DFT-r2SCAN run on Ba3Ag9In2 (Immm) finished: hyperbolic bandwidth = 0.00 eV, avg. Im ε_inter for λ from 800 to 2500 nm = 42
r2SCAN with HSE06 band edges run on xenotime YPO4 (I41/amd), interstitial H finished: trap level E_t − E_v (+/-) = 4.78 eV, trap depth E_c − E_t (+/-) = 3.05 eV
DFT-r2SCAN run on BeSi3As2 (I-4m2) finished: formation energy = -0.18 eV/atom
DFT-r2SCAN run on bismuth pyrotitanate (Bi₂Ti₂O₇) (C2/m, No. 12), excess electron self-trapped as a small polaron finished: self-trapping energy E_ST = 0.31 eV, level position below the CBM = 1.15 eV, structural distortion energy ΔE_dist = 0.84 eV, hopping energy barrier E_hop = 0.26 eV
MACE-MPA-0+D3(BJ) (machine-learned potential) run on Ga₂Pb₂O₅ (Ima2, No. 46) finished: isotropic shear modulus μ (Hill approximation) = 38.71 GPa, Young's modulus (Voigt–Reuss–Hill average) = 103.8 GPa, frequency of the highest optical mode at Γ in the computed cell = 728.3 cm-1, Voigt-Reuss-Hill Poisson ratio ν_VRH = 0.341, v_L (polycrystal) = 4.379 km s⁻¹, aggregate shear-wave velocity V_S = 2.152 km s⁻¹
DFT-r2SCAN run on Al₁₀Ba₇ (R3̄m, No. 166), (011̄2) face, Ba termination above Ba and Al finished: work function φ = 2.18 eV
DFT-r2SCAN run on GaAuLa (C2/m, No. 12) finished: resistivity × MFP, worst axis = 25.6 ×10⁻¹⁶ Ω m²
DFT-r2SCAN run on MnMg₁₄Y (Amm2, No. 38) finished: Drude plasma frequency = 4.11 eV, root-mean-square Fermi velocity = 5.66 ×10⁵ m/s, electrical resistivity times electron MFP = 18.1 ×10⁻¹⁶ Ω m², min. plasma freq. = 3.08 eV, largest principal value of ω_p = 4.64 eV, best-axis ρλ = 14.7 ×10⁻¹⁶ Ω m²
DFT-r2SCAN run on PdAu (I41/amd) finished: magnetic moment per atom = 0.00 μB/atom
DFT-r2SCAN run on Ni₇Ti₅ (P3̄m1, No. 164), (101̄0) face, 8.2 Å film finished: ⟨d_NN⟩ = 2.414 angstrom, distance between the top and bottom atomic planes of the slab = 7.053 angstrom, minimum distance between any two atoms = 2.237 angstrom
DFT-r2SCAN run on TiV2Si (F-43m) finished: average volume per atom = 13.9 Å3/atom
DFT-r2SCAN run on La₂CF (R3̄m, No. 166) finished: average volume per atom = 19.6 Å3/atom